First-principles data

* Ca2 Ge3 Ir2 Zn1 (Cm): r²SCAN energy above hull 109 meV/atom, cohesive energy 4.53 eV/atom, states at Fermi level 0.42 per eV per atom, unenhanced Sommerfeld coefficient 7.92 mJ/(mol K²), density 8.21 g/cm³, formation energy with spin-orbit coupling -0.579 eV/atom
* C1 Ge1 Sc3 (Pm-3m): r²SCAN energy above hull 0.0 meV/atom, cohesive energy 5.57 eV/atom, states at Fermi level 0.47 per eV per atom, unenhanced Sommerfeld coefficient 5.50 mJ/(mol K²), density 4.18 g/cm³
* In1 Pr1 Rh1 (P-62m): r²SCAN energy above hull 7 meV/atom, states at Fermi level 0.73 per eV per atom, unenhanced Sommerfeld coefficient 5.19 mJ/(mol K²), density 8.72 g/cm³
* B2 Ta1 Ti1 (Amm2): r²SCAN energy above hull 0.0 meV/atom, cohesive energy 7.17 eV/atom, states at Fermi level 0.36 per eV per atom, unenhanced Sommerfeld coefficient 3.44 mJ/(mol K²), density 9.56 g/cm³, formation energy with spin-orbit coupling -0.911 eV/atom
* Ir1 Pd3 Ti8 (P4/mmm): r²SCAN energy above hull 4 meV/atom, cohesive energy 5.27 eV/atom, states at Fermi level 0.57 per eV per atom, unenhanced Sommerfeld coefficient 16.2 mJ/(mol K²), density 7.86 g/cm³, formation energy with spin-orbit coupling -0.529 eV/atom
* Ti4NiRh (P4/mmm): r²SCAN energy above hull 7 meV/atom, cohesive energy 5.27 eV/atom, states at Fermi level 0.60 per eV per atom, unenhanced Sommerfeld coefficient 8.52 mJ/(mol K²), density 6.58 g/cm³
* ZrFeNiAl (F-43m): r²SCAN energy above hull 116 meV/atom, cohesive energy 5.04 eV/atom, states at Fermi level 0.54 per eV per atom, unenhanced Sommerfeld coefficient 5.12 mJ/(mol K²), density 6.79 g/cm³
* Ir1 Pd3 Zr4 (Pm): r²SCAN energy above hull 0.0 meV/atom, cohesive energy 6.05 eV/atom, states at Fermi level 0.70 per eV per atom, unenhanced Sommerfeld coefficient 13.20 mJ/(mol K²), density 9.64 g/cm³, formation energy with spin-orbit coupling -0.775 eV/atom
* Hf5 In1 Ru4 (P4/mmm): r²SCAN energy above hull 45 meV/atom, cohesive energy 6.64 eV/atom, states at Fermi level 0.34 per eV per atom, unenhanced Sommerfeld coefficient 7.9 mJ/(mol K²), density 13.07 g/cm³, formation energy with spin-orbit coupling -0.706 eV/atom
* Pd5 Pt1 Sr8 (I-4): r²SCAN energy above hull 48 meV/atom, cohesive energy 3.45 eV/atom, states at Fermi level 0.38 per eV per atom, unenhanced Sommerfeld coefficient 12.5 mJ/(mol K²), density 5.82 g/cm³, formation energy with spin-orbit coupling -0.541 eV/atom
* Pt5Cu3 (Cmmm): r²SCAN energy above hull 27 meV/atom, cohesive energy 5.15 eV/atom, states at Fermi level 0.76 per eV per atom, unenhanced Sommerfeld coefficient 14.40 mJ/(mol K²), density 17.3 g/cm³, formation energy with spin-orbit coupling -0.124 eV/atom
* Zr3Pt3Zn2Al (Amm2): r²SCAN energy above hull 3 meV/atom, cohesive energy 5.50 eV/atom, states at Fermi level 0.54 per eV per atom, unenhanced Sommerfeld coefficient 11.43 mJ/(mol K²), density 10.72 g/cm³, formation energy with spin-orbit coupling -0.987 eV/atom
* Sc1 Se1 Te1 Y1 (R3m): r²SCAN energy above hull 60 meV/atom, cohesive energy 4.89 eV/atom, states at Fermi level 0.13 per eV per atom, unenhanced Sommerfeld coefficient 1.20 mJ/(mol K²), density 5.73 g/cm³, formation energy with spin-orbit coupling -1.651 eV/atom
* Ca1 Mg9 Zn2 (I4_1/amd): r²SCAN energy above hull 11 meV/atom, cohesive energy 1.77 eV/atom, states at Fermi level 0.33 per eV per atom, unenhanced Sommerfeld coefficient 9.5 mJ/(mol K²), density 2.39 g/cm³
* Cu1 Ir2 Mg1 Sc4 (R-3m): r²SCAN energy above hull 22 meV/atom, cohesive energy 5.17 eV/atom, states at Fermi level 0.65 per eV per atom, unenhanced Sommerfeld coefficient 12.32 mJ/(mol K²), density 7.69 g/cm³, formation energy with spin-orbit coupling -0.671 eV/atom
* La3FeGa5 (P-62m): r²SCAN energy above hull 183 meV/atom, cohesive energy 3.92 eV/atom, states at Fermi level 0.48 per eV per atom, unenhanced Sommerfeld coefficient 10.26 mJ/(mol K²), density 6.73 g/cm³
* Bi6 O12 Sn1 (R-3): r²SCAN energy above hull 96 meV/atom, cohesive energy 3.93 eV/atom, states at Fermi level 0.44 per eV per atom, unenhanced Sommerfeld coefficient 19.8 mJ/(mol K²), density 9.06 g/cm³, formation energy with spin-orbit coupling -1.086 eV/atom
* Al2 Co1 (Fd-3m): r²SCAN energy above hull 45 meV/atom, cohesive energy 4.36 eV/atom, states at Fermi level 0.50 per eV per atom, unenhanced Sommerfeld coefficient 3.57 mJ/(mol K²), density 4.79 g/cm³
* Bi1 Ge1 Rh2 (Pmc2_1): r²SCAN energy above hull 81 meV/atom, cohesive energy 4.59 eV/atom, states at Fermi level 0.18 per eV per atom, unenhanced Sommerfeld coefficient 1.68 mJ/(mol K²), density 11.14 g/cm³, formation energy with spin-orbit coupling -0.283 eV/atom
* Ru1 Si1 Ta1 Tc1 (F-43m): r²SCAN energy above hull 0.0 meV/atom, cohesive energy 6.95 eV/atom, states at Fermi level 0.05 per eV per atom, unenhanced Sommerfeld coefficient 0.44 mJ/(mol K²), density 11.92 g/cm³, formation energy with spin-orbit coupling -0.657 eV/atom
* Zr4AuInC2 (P-6m2): r²SCAN energy above hull 51 meV/atom, cohesive energy 6.27 eV/atom, states at Fermi level 0.50 per eV per atom, unenhanced Sommerfeld coefficient 9.36 mJ/(mol K²), density 8.21 g/cm³, formation energy with spin-orbit coupling -0.797 eV/atom
* Hf6 Rh1 Sb2 (P-62m): r²SCAN energy above hull 0.0 meV/atom, cohesive energy 6.03 eV/atom, states at Fermi level 0.51 per eV per atom, unenhanced Sommerfeld coefficient 10.71 mJ/(mol K²), density 12.47 g/cm³, formation energy with spin-orbit coupling -0.626 eV/atom
* HgIr(PO4)2 (C2/m): r²SCAN energy above hull 28 meV/atom, cohesive energy 4.72 eV/atom, states at Fermi level 0.20 per eV per atom, unenhanced Sommerfeld coefficient 5.6 mJ/(mol K²), density 6.19 g/cm³, formation energy with spin-orbit coupling -1.647 eV/atom
* Mg1 Rh4 Y5 (P4/mmm): r²SCAN energy above hull 36 meV/atom, cohesive energy 5.13 eV/atom, states at Fermi level 0.55 per eV per atom, unenhanced Sommerfeld coefficient 12.9 mJ/(mol K²), density 6.80 g/cm³
* Co3 Y3 Zn1 (Cmcm): r²SCAN energy above hull 37 meV/atom, cohesive energy 4.17 eV/atom, states at Fermi level 0.56 per eV per atom, unenhanced Sommerfeld coefficient 9.17 mJ/(mol K²), density 6.31 g/cm³
* C3 Mo2 Zr2 (C2/m): r²SCAN energy above hull 6 meV/atom, cohesive energy 7.12 eV/atom, states at Fermi level 0.43 per eV per atom, unenhanced Sommerfeld coefficient 7.14 mJ/(mol K²), density 7.40 g/cm³
* Co4 La3 (Immm): r²SCAN energy above hull 91 meV/atom, cohesive energy 4.36 eV/atom, states at Fermi level 0.31 per eV per atom, unenhanced Sommerfeld coefficient 5.11 mJ/(mol K²), density 7.06 g/cm³
* Ba1 Cd4 Sr2 (Immm): r²SCAN energy above hull 23 meV/atom, cohesive energy 1.75 eV/atom, states at Fermi level 0.89 per eV per atom, unenhanced Sommerfeld coefficient 14.70 mJ/(mol K²), density 5.22 g/cm³
* Mn1 Te10 Ti5 (P-1): r²SCAN+rVV10 energy above hull 6 meV/atom, cohesive energy 4.13 eV/atom, states at Fermi level 0.51 per eV per atom, unenhanced Sommerfeld coefficient 19.0 mJ/(mol K²), density 6.19 g/cm³, formation energy with spin-orbit coupling -0.803 eV/atom
* Ag1 Mg1 Rh1 (P3m1): r²SCAN energy above hull 111 meV/atom, cohesive energy 3.54 eV/atom, states at Fermi level 0.44 per eV per atom, unenhanced Sommerfeld coefficient 3.09 mJ/(mol K²), density 8.29 g/cm³
* Cl3 Ir1 O1 (P4_2/mnm): r²SCAN+rVV10 energy above hull 19 meV/atom, cohesive energy 3.52 eV/atom, states at Fermi level 0.49 per eV per atom, unenhanced Sommerfeld coefficient 5.80 mJ/(mol K²), density 5.19 g/cm³, formation energy with spin-orbit coupling -0.667 eV/atom
* C9 La7 Ru4 (C2/m): r²SCAN energy above hull 0.0 meV/atom, cohesive energy 6.43 eV/atom, states at Fermi level 0.41 per eV per atom, unenhanced Sommerfeld coefficient 19.2 mJ/(mol K²), density 6.78 g/cm³